Computed values

Q: What does MACE-MPA-0 (machine-learned potential) give for CoPdCu2N in P4/mmm?
A: The unit cell volume is 56.75 Å³ and the number of formula units Z is 1.

Q: What does r2SCAN+rVV10 give for Li2ZnCl4 in I-42m?
A: The unit cell volume (14 atoms) is 312.3 Å³.

Q: What does r²SCAN give for LuRh3B2 in P6/mmm?
A: The unit cell volume (Z = 1) is 77.16 Å³ and the volume per atom is 12.86 Å³.

Q: What does MACE-MPA-0 (machine-learned potential) give for Ta2Sb in P6_3/mmc?
A: The unit cell volume (Z = 2) is 113.9 Å³.